DFT results

According to DFT (r2SCAN), La3YNi8 (R3m) has a formation energy relative to the convex hull of 26 meV atom⁻¹, an E_coh per atom of 4.70 eV/atom, a density of states at the Fermi level of 0.48 per eV per atom, a bare linear specific-heat coefficient γ_b of 13.6 mJ/(mol K²) and a volumetric mass density of 8.45 g/cm³.
According to PET-OMAD-S (machine-learned potential), Ag2Al2Se3S (C2) has an average linear thermal expansion coefficient at 300 K of 10.66 ppm/°C, a mean Gruneisen parameter ⟨γ⟩ (300 K) of 0.980, a heat capacity at 300 K under constant pressure of 184.88 J/(mol K) and a S at 298.15 K of 291.84 J/(mol K).